Computed values

formula, space group, case, functional, "longitudinal modulus, as AMSET was given it [GPa]"
Ag2GeMgTe4, I-4, "temperature: 900, carriers: electrons, doping: 19", r2SCAN, 60
AsSbTe3, C2/m, -, strained cells' stresses (r²SCAN+rVV10), 48